Calculated properties

| compound | space group | functional | ΘCW [K] |
|---|---|---|---|
| Cs2MnSn3O8 | R3m | r2SCAN+U | -10 |
| Sr2ZnCoO2S2 | P3m1 | r²SCAN | -108 |
| NiSe3O9 | Cc | r2SCAN+U | -7.5 |
| V3BrCl7 | Cm | r2SCAN+U+rVV10 | 127 |